Simulation summary

Calculations on K₂MoO₄ (C2/m) with AMSET without the carriers' screening of phonons (r2SCAN's bands fitted to HSE06's, with spin-orbit coupling) yield an n-type carrier mobility at 900 K computed with AMSET of 0.0 cm²/Vs, a peak n-type thermoelectric power factor S²σ at 900 K from AMSET of 0.3 μW/(cm K²), an n-type Seebeck coefficient S (10¹⁹ cm⁻³, 900 K, AMSET) of -568 μV K⁻¹, a ZT at optimal n-type doping (T = 900 K, assumed κ_L) of 0.02, an AMSET-calculated n-type mobility at 900 K along the axis with the second-highest mobility of 0.0 cm²/Vs and an inverse electron lifetime due to polar phonons in the impurity-free crystal at 900 K of 3105.6 per ps.

Calculations on ZrSnTe₄ (Cmc2₁) with AMSET without the carriers' screening of phonons (r2SCAN's bands fitted to HSE06's, with spin-orbit coupling) yield an n-type carrier mobility at 900 K computed with AMSET of 16 cm²/Vs, a peak n-type thermoelectric power factor S²σ at 900 K from AMSET of 13.0 μW/(cm K²), an n-type Seebeck coefficient S (10¹⁹ cm⁻³, 900 K, AMSET) of -397 μV K⁻¹, a ZT at optimal n-type doping (T = 900 K, assumed κ_L) of 0.87, an AMSET-calculated n-type mobility at 900 K along the axis with the second-highest mobility of 10 cm²/Vs and an inverse electron lifetime due to polar phonons in the impurity-free crystal at 900 K of 120.9 per ps.